## CaSrNI (P-3m1), (0001) in-plane biaxial strain of -1.5%
GGA-PBEsol results
energy relative to the unstrained cell: 4.228 meV/atom
mean in-plane stress, positive in tension: -1.931 GPa

## Cu2GaBS4 (I-4), +3% uniaxial strain along [100]
PET-OMAD-S+D3(BJ) (machine-learned potential) results
energy relative to the unstrained cell: 3.513 meV/atom
uniaxial stress, positive in tension: 2.513 GPa

## Bi3In2Sb (P-6m2), uniaxial [0001] strain of -4.5%, laterally clamped
PET-MAD-S 1.6 (machine-learned potential) results
energy relative to the unstrained cell: 14.66 meV/atom
uniaxial stress, positive in tension: -4.092 GPa

## ZrBa2Li2S5 (C2/m), (001) in-plane biaxial strain of +0.5%
PET-MAD-S 1.6 (machine-learned potential) results
energy relative to the unstrained cell: 0.333 meV/atom
mean in-plane stress, positive in tension: 0.471 GPa

## AlBN2 (P3m1), +1.5% (0001) biaxial strain, out-of-plane dimension fixed
LDA results
energy relative to the unstrained cell: 6.824 meV/atom
mean in-plane stress, positive in tension: 8.832 GPa

## CuRhMg2O6 (R3), uniaxial [11-20] strain of +3%, laterally clamped
GGA-PBEsol results
energy relative to the unstrained cell: 6.935 meV/atom
uniaxial stress, positive in tension: 7.645 GPa

## Al4CuAg2 (R3m), (0001) in-plane biaxial strain of -2%
MACE-MPA-0 (machine-learned potential) results
energy relative to the unstrained cell: 5.841 meV/atom
mean in-plane stress, positive in tension: -3.134 GPa

## double perovskite TaAlSr2O6 (Fm-3m), (110) in-plane biaxial strain of +1%
optB88-vdW results
energy relative to the unstrained cell: 2.771 meV/atom
mean in-plane stress, positive in tension: 3.644 GPa

## SnSe (P21/m), -3% uniaxial strain along [100], other dimensions held
rVV10 results
energy relative to the unstrained cell: 4.357 meV/atom
uniaxial stress, positive in tension: -1.811 GPa

## Ga2CdO4 (P-42m), (001) in-plane biaxial strain of +1.2%
SevenNet-0 (machine-learned potential) results
energy relative to the unstrained cell: 1.588 meV/atom
mean in-plane stress, positive in tension: 1.411 GPa

## InCd3 (Pm-3m), (001) in-plane biaxial strain of +1.6%
r2SCAN-L results
remark: doubtful
energy relative to the unstrained cell: 2.785 meV/atom

## Ni7Ir (Fm-3m), uniaxial strain ε = -1.5% along [001]
MACE-MPA-0 (machine-learned potential) results
energy relative to the unstrained cell: 1.437 meV/atom
uniaxial stress, positive in tension: -2.627 GPa